r2SCAN+U gives Mg2Ti4O9 [P-3c1] an elastic constant (C11) of 339 GPa, an elastic constant (C12) of 149 GPa, an elastic constant (C13) of 121 GPa, an elastic constant (C33) of 283 GPa, an elastic constant (C44) of 86.0 GPa and an elastic constant (C14) of 13.9 GPa.
r2SCAN gives V₂Si₂O₇ [#2] a bulk modulus of 176 GPa.
HSE06 predicts that MgY₂B₆ [#191] has a calculated band gap of 0.00 eV.
r2SCAN+rVV10 gives GaAs(110) (F4̄3m) covered by CuGaS₂(101) (I4̄2d) a work of separation of 0.774 J/m², a shortest distance across of 2.29 Å and an interface dipole of 0.177 eV.
r2SCAN+rVV10 predicts that Ge₂VSe₄ [#166] has a plasma frequency of 2.08 eV, a rms Fermi velocity of 3.47 ×10⁵ m/s, a resistivity times mean free path of 41.3 ×10⁻¹⁶ Ω m², a lowest plasma frequency of 0.43 eV, a highest plasma frequency of 2.53 eV and a resistivity times mean free path along best axis of 27.9 ×10⁻¹⁶ Ω m².
r2SCAN+U gives CuCrIrO6 [Cc] a formation energy of -1.13 eV/atom.
r2SCAN gives AuIn₃O₆ [#2] (at 600 K) a lattice thermal conductivity of 3.8 W/(m K), an isotopically pure lattice thermal conductivity of 3.8 W/(m K), a lattice thermal conductivity in 100 nm grains of 2.9 W/(m K), a lattice thermal diffusivity of 1.2 mm²/s, an isochoric heat capacity of 3.14 MJ/(m³ K) and a heat capacity weighted anharmonic linewidth percent of frequency of 5.3.
r2SCAN+U predicts that CaNi2TeO6 [R3] (at 600 K) has a frequency below which heat is carried (50%) of 66 cm-1 and a frequency below which heat is carried (90%) of 152 cm-1.
LDA predicts that Ni₃ZnAl₂ [#123] (remark: doubtful: it includes the strain energy of another functional's geometry) has a formation energy of -0.57 eV/atom.
HSE06 gives Zr7TiNb8O24N8 [P1] a volume of 10.7 Å³/atom.
r2SCAN gives CaLaRh₄Sn₂ [#187] a shear modulus of 34.6 GPa, a Young's modulus of 89.5 GPa, a Poisson ratio of 0.29, a density of 8.37 g/cm³, a hydrostatic bulk modulus of 67.0 GPa and a universal anisotropy index of 0.58.
r2SCAN+rVV10 shifted to the HSE06 gap gives RbHg₂F [#63] a refractive index at 589 nm (along a) of 3.67, a refractive index at 589 nm (along b) of 2.94 and a refractive index at 589 nm (along c) of 4.12.